First-principles data

[r2SCAN] MgMn2ZnSn2 (P4mm): cell volume = 119.9 Å³, number of formula units Z = 1
[r2SCAN] tetragonal Cr4Al5 (I4/mmm) (remark: doubtful): unit-cell volume (Z = 2) = 263.0 Å³
[HSE06] tetragonal TiPtAuLi (I-4m2): cell volume V = 120.3 Å³, number of formula units Z = 2, volume per atom = 15.04 Å³
[HSE06] rock-salt ScS (Fm-3m): unit-cell volume = 139.3 Å³, number of formula units Z = 4, volume per atom = 17.42 Å³
[r2SCAN+U] tetragonal RaBaFe4O8 (P-4): unit cell volume = 247.7 Å³, number of formula units Z = 1
[r2SCAN] rhombohedral SrIrZn2 (R-3m): cell volume V (hexagonal axes) = 258.7 Å³, number of formula units Z = 3
[r2SCAN] tetragonal Bi2OsO6 (P4_2/mnm): unit cell volume (18 atoms) = 267.8 Å³
[r2SCAN] rhombohedral Os5Si4 (R-3m): unit-cell volume (hexagonal axes) = 365.9 Å³, number of atoms in the cell = 27
[PBE] tetragonal Ta5Ge3 (I4/mcm): unit cell volume (Z = 4) = 537.6 Å³
[r2SCAN] LaMgCu5 (Pnma): cell volume V (Z = 4) = 448.3 Å³
[LDA] rhombohedral SnSb2Te4 (R-3m): cell volume V (hexagonal axes, 21 atoms) = 646.9 Å³, volume per atom = 30.80 Å³
[r2SCAN+D3(BJ)-ATM] Nb4S5Se3 (Cm): conventional cell volume (24 atoms) = 502.5 Å³
[r2SCAN] monoclinic MgZn2CdTe2Se2 (Pm): conventional cell volume = 225.3 Å³, number of formula units Z = 1
[r2SCAN] monoclinic NaTl5Pb5 (Cm): unit-cell volume (22 atoms) = 663.5 Å³, volume per atom = 30.16 Å³
[MACE-MPA-0+D3(BJ) (machine-learned potential)] monoclinic HfSe2I2 (C2/m): volume of the conventional unit cell (Z = 4) = 613.7 Å³, volume per atom = 30.68 Å³
[PBEsol] Pt2NiAg3 (C2/m): unit-cell volume = 178.9 Å³, number of formula units Z = 2
[r2SCAN+rVV10] La2BiI2 (R-3m): unit cell volume (hexagonal axes) = 600.8 Å³, number of formula units Z = 3
[PET-MAD-S 1.6 (machine-learned potential)] monoclinic La4NbAs2Te (P2/m): cell volume (Z = 1) = 242.2 Å³
[PBE] NbSiC2 (R3m): unit cell volume (hexagonal axes, 12 atoms) = 148.8 Å³
[MACE-MPA-0 (machine-learned potential)] triclinic W2CoRh (P1): unit cell volume = 167.8 Å³, number of atoms in the cell = 12, volume per atom = 13.99 Å³
[r2SCAN] monoclinic LiCaInN2 (P2_1/c): volume of the conventional unit cell (Z = 4) = 269.6 Å³
[HSE06] hexagonal PdAgO2 (P6_3/mmc): unit cell volume (8 atoms) = 108.1 Å³
[r2SCAN] orthorhombic CeRuZn (Pnma): cell volume V = 225.0 Å³, number of formula units Z = 4
[r2SCAN] monoclinic TiNb2Pd8 (C2/m): unit-cell volume (22 atoms) = 338.8 Å³
[rMS-RPBEl] tetragonal WMoRu2 (P4/mmm): unit-cell volume (4 atoms) = 58.48 Å³
[HSE06] LiNiNbO4 (P4122): cell volume V (Z = 4) = 307.7 Å³, volume per atom = 10.99 Å³
[HSE06] orthorhombic Sr2PN3 (Cmce): volume of the conventional unit cell = 689.3 Å³, number of formula units Z = 8
[r2SCAN] orthorhombic Cd4LaZn (Pmma): unit cell volume = 277.9 Å³, number of formula units Z = 2, volume per atom = 23.16 Å³
[r2SCAN] tetragonal Nb4MoSb4 (I4/m): cell volume (Z = 2) = 382.5 Å³
[r2SCAN] hexagonal VRe4N3 (P-6m2): unit cell volume = 85.60 Å³, number of atoms in the cell = 8
[r2SCAN+rVV10] LaOI (P4/nmm): unit cell volume = 157.6 Å³, number of atoms in the cell = 6
[r2SCAN] tetragonal Nb4CoGe (P4/mcc): unit-cell volume (12 atoms) = 195.8 Å³